| crystal | symmetry | method | result |
|---|---|---|---|
| Y6TaO12 | R-3 | r2SCAN meta-GGA | bulk modulus at 0 K 157 GPa; bulk modulus at 300 K 154 GPa; C_p(300 K) 395 J/(mol K); specific heat capacity at 300 K 0.436 kJ/(kg K); molar electronic heat capacity C_e 4 J/(mol K) |
| BaGeO3 | P212121 | r2SCAN meta-GGA | bulk modulus at 0 K 54 GPa; bulk modulus at 300 K 52 GPa; C_p(300 K) 98.5 J/(mol K); specific heat capacity at 300 K 0.383 kJ/(kg K) |